First-principles data

BaMnP<sub>2</sub>O<sub>7</sub> (P-1, triclinic) | HSE06 | unit-cell volume (22 atoms) 297.2 Å³ | volume per atom 13.51 Å³
Tl2Cu2HfO4 (C2/m) | r2SCAN+rVV10 | volume of the conventional unit cell 281.9 Å³ | number of formula units Z 2
ZnGeN<sub>2</sub> (R3m, rhombohedral) | PET-OMAD-S (machine-learned potential) | conventional cell volume (hexagonal axes, 12 atoms) 138.0 Å³ | volume per atom 11.50 Å³
Ge<sub>3</sub>Si (P-6m2, hexagonal) | PBEsol | cell volume V 177.3 Å³ | number of formula units Z 2 | volume per atom 22.16 Å³
NaAgHfF<sub>6</sub> (P-6, hexagonal) | r2SCAN | unit cell volume 106.0 Å³ | number of atoms in the cell 9 | volume per atom 11.78 Å³
CoTaTe<sub>3</sub> (P2<sub>1</sub>/m, monoclinic) | r2SCAN | unit cell volume 273.5 Å³ | number of formula units Z 2
Li<sub>2</sub>ZnO<sub>2</sub> (F-43m, cubic) | r2SCAN | cell volume (80 atoms) 793.6 Å³
Sc<sub>3</sub>InN<sub>4</sub> (R-3m, rhombohedral) | PET-OMAD-S+D3(BJ) (machine-learned potential) | volume of the conventional unit cell (hexagonal axes) 269.2 Å³ | number of formula units Z 3
Zr3GaC (Cmcm) | r2SCAN | unit cell volume 356.4 Å³ | number of atoms in the cell 20
CoGa4Al (I4/mcm) | PBEsol | unit cell volume (Z = 4) 364.6 Å³
In<sub>6</sub>BAs<sub>7</sub> (R3m, rhombohedral) | GFN1-xTB (tight binding) | conventional cell volume (hexagonal axes, 42 atoms) 1087 Å³
B<sub>3</sub>Se<sub>2</sub>S<sub>3</sub>I (P2<sub>1</sub>/m, monoclinic) | r2SCAN+rVV10 | unit cell volume (72 atoms) 1840 Å³
Ir<sub>2</sub>RhCu (P4mm, tetragonal) | TPSS | volume of the unit cell 54.30 Å³ | number of formula units Z 1
CaInBi2 (C2/m) | r2SCAN | cell volume 235.6 Å³ | number of formula units Z 2
Cd<sub>4</sub>S<sub>2</sub>SeTe (P-4m2, tetragonal) | PET-MAD-S 1.6+D3(BJ) (machine-learned potential) | unit cell volume 224.0 Å³ | number of formula units Z 1 | volume per atom 28.01 Å³
Pb<sub>2</sub>Ge<sub>3</sub>HgTe<sub>6</sub> (C2/m, monoclinic) | PBEsol | conventional cell volume (Z = 2) 682.2 Å³
SrAl<sub>2</sub>SnO<sub>6</sub> (P4/mmm, tetragonal) | r2SCAN | volume of the unit cell (Z = 1) 102.2 Å³
CsNaK<sub>2</sub>I<sub>4</sub> (P2/m, monoclinic) | MS-PBEl | unit cell volume 397.5 Å³ | number of formula units Z 1
Ca<sub>2</sub>Th<sub>3</sub>P<sub>4</sub> (R-3m, rhombohedral) | r2SCAN | unit-cell volume (hexagonal axes, 27 atoms) 753.0 Å³ | volume per atom 27.89 Å³
Sn<sub>4</sub>SSe<sub>3</sub> (Pm, monoclinic) | rev-vdW-DF2 | conventional cell volume (8 atoms) 212.8 Å³
MnFe<sub>5</sub>Al<sub>6</sub> (P4/mmm, tetragonal) | PBEsol | cell volume V 141.6 Å³ | number of atoms in the cell 12
KYbO<sub>2</sub> (P6<sub>3</sub>/mmc, hexagonal) | r2SCAN | unit-cell volume 123.0 Å³ | number of formula units Z 2
Tl<sub>2</sub>TeSe<sub>4</sub> (Cmcm, orthorhombic) | r2SCAN+rVV10 | volume of the unit cell (Z = 4) 815.4 Å³
Sr<sub>2</sub>CoAu<sub>2</sub>O<sub>6</sub> (I4/mmm, tetragonal) | PBE+U | conventional cell volume (Z = 2) 303.8 Å³ | volume per atom 13.81 Å³